compound & symmetry & observed & theory & result \\
\hline
orthorhombic MnHfSi$_{2}$ & #71 & - & DFT (r2SCAN) & E$_{hull}$ 0.0 meV/atom; cohesion energy 5.35 eV atom⁻¹; electronic DOS g(E$_{F}$) 0.35 per eV per atom; Sommerfeld constant without mass enhancement 3.32 mJ/(mol K²); theoretical density 8.38 g cm⁻³; formation energy with SOC -0.615 eV atom⁻¹ \\
monoclinic Rh$_{2}$La$_{6}$O & #14 & - & DFT (r2SCAN) & E$_{hull}$ 33 meV/atom; cohesion energy 5.22 eV atom⁻¹; electronic DOS g(E$_{F}$) 0.81 per eV per atom; Sommerfeld constant without mass enhancement 17.10 mJ/(mol K²); theoretical density 7.00 g cm⁻³ \\
hexagonal AlCe$_{3}$ & #194 & Sommerfeld coefficient 255.2 mJ/(mol K²) (α, Ni3Sn type, high-temperature value, above magnetic order, specific heat), density 6.342 g/cm³ (hexagonal, X-ray density) & DFT (r2SCAN) & E$_{hull}$ 17 meV/atom; cohesion energy 4.09 eV atom⁻¹; electronic DOS g(E$_{F}$) 1.79 per eV per atom; Sommerfeld constant without mass enhancement 16.84 mJ/(mol K²); theoretical density 7.03 g cm⁻³ \\
monoclinic Sn$_{4}$Sc$_{3}$La$_{2}$ & #14 & - & DFT (r2SCAN) & E$_{hull}$ 0.0 meV/atom; cohesion energy 4.54 eV atom⁻¹; electronic DOS g(E$_{F}$) 0.60 per eV per atom; Sommerfeld constant without mass enhancement 12.60 mJ/(mol K²); theoretical density 6.04 g cm⁻³; formation energy with SOC -0.877 eV atom⁻¹ \\